[DFT-r2SCAN] Zn2InCr3S8 in #166, evaluated at temperature T = 300 K: upper cut-off frequency enclosing 50% of the integrated spectral thermal conductivity κ(ω) = 44 cm⁻¹, upper cut-off frequency enclosing 90% of the integrated spectral thermal conductivity κ(ω) = 146 cm⁻¹